Computed values

According to r2SCAN+rVV10, hexagonal CaAu₃Ni₂ (P6/mmm) has a conventional cell volume (Z = 1) of 105.3 Å³.
According to DFT-r2SCAN, monoclinic Ba₃Pt₄Zn₇ (C2/m) has a unit cell volume of 617.7 Å³ and a number of formula units Z of 2.
At the PET-OMat-S (machine-learned potential) level, orthorhombic NbZr₃CN₃ (Pmm2) shows a unit cell volume (Z = 1) of 96.29 Å³ and a volume per atom of 12.04 Å³.
According to DFT-PBEsol, tetragonal MoIrNiZn (I4̄m2) has a cell volume V of 105.3 Å³, a number of formula units Z of 2 and a volume per atom of 13.16 Å³.
According to DFT-PBE, hexagonal HfVN₂ (P6̄m2) has a unit cell volume of 41.15 Å³ and a number of atoms in the cell of 4.
At the DFT-PBEsol level, monoclinic Ni₃PdAg (C2/c) (remark: doubtful: it relaxed to a cell whose proportions differ from the given one's by over 8%) shows a conventional cell volume of 251.1 Å³ and a number of atoms in the cell of 20.
At the DFT-r2SCAN level, orthorhombic BaAu₅Ge₂ (Immm) shows a volume of the conventional unit cell of 342.9 Å³ and a number of atoms in the cell of 16.
According to DFT-PBEsol, tetragonal Ga₃NAs₂ (I4̄m2) has a unit cell volume (Z = 2) of 220.0 Å³ and a volume per atom of 18.33 Å³.